With r²SCAN shifted to the HSE06 gap, we obtain for monoclinic Ba₂Mn₂S₅ in C2/m, No. 12 a refractive index in the long-wavelength limit of 3.10, an ε∞ of 9.59, an index of refraction n for 589 nm light of 2.65, a static electronic birefringence of 1.046, a Δn at 589 nm of 0.261 and a photon energy hν at the 1 per micron onset of direct absorption of 0.83 eV.
Calculations on Rb5Br4Cl in I4/mmm with r²SCAN+rVV10 shifted to the HSE06 gap yield a refractive index in the long-wavelength limit of 1.59, an ε∞ of 2.53, an index of refraction n for 589 nm light of 1.61, a static electronic birefringence of 0.000, a Δn at 589 nm of 0.000 and a Vd of 40.